- BiCuO2 (space group C2/c): r2SCAN+rVV10 magnetic moment 0.00 μB/formula unit